Crystal  Symmetry  System  Theory  Result
Sr3CaRhO6  R-3c, No. 167  -  r²SCAN  bulk modulus B_0 112 GPa
Ag5AlF8  C2/m, No. 12  -  r²SCAN  CBM effective mass 0.53 m_e
LiCu2VS3Se  Cm  -  GGA-PBEsol  Hill-averaged shear modulus G_H 13.50 GPa; Hill-averaged Young's modulus 34.85 GPa; frequency of the highest optical mode at Γ in the computed cell 469.9 cm-1; mixing energy relative to Cu3VS3Se and Li3VS3Se in the R3m structure -5.184 meV atom⁻¹; Poisson's ratio ν_H in the Hill approximation 0.290; longitudinal wave velocity of the polycrystalline aggregate 3.604 km s⁻¹
MgCdIn4O8  F-43m  -  r²SCAN  volume 13.4 A^3/atom
FeCoPtNi  R3m, No. 160  (11-20) surface, thickness t = 3.9 Å  HSE  calculated band gap E_g 0.00 eV
Cu3Au12Zn  P4/mmm, No. 123  -  r²SCAN  nearest-neighbour bond length d(Cu–Au) 2.82 Å; d_NN(Au–Au) 2.83 Å; nearest-neighbour bond length d(Au–Zn) 2.85 Å
LaNi5Zn7  Imm2, No. 44  -  r²SCAN  La 5d PDOS at E_F (states/eV/La atom) 0.78; La 4f PDOS at E_F (states/eV/La atom) 0.064; Ni 3d PDOS at E_F (states/eV/Ni atom) 0.41; Zn 3d PDOS at E_F (states/eV/Zn atom) 0.010
RbYMnWO6  P21  -  r2SCAN+U  G-modulus 36 GPa; E-modulus 92 GPa